First-principles data

| Crystal | Symmetry | Functional | Result |
|---|---|---|---|
| Mn<sub>3</sub>Cu | Pm-3m, No. 221 | r²SCAN | density of states within about 0.2 eV of the Fermi level 0.880 states/eV per atom; mean Fermi velocity 3.015 10⁵ m/s; spin polarisation near the Fermi level -3.60 %; largest spin moment on one atom 3.227 μB |
| copper ditelluride | Pnnm, No. 58 | AM05 | density of states within about 0.2 eV of the Fermi level 0.563 states/eV per atom |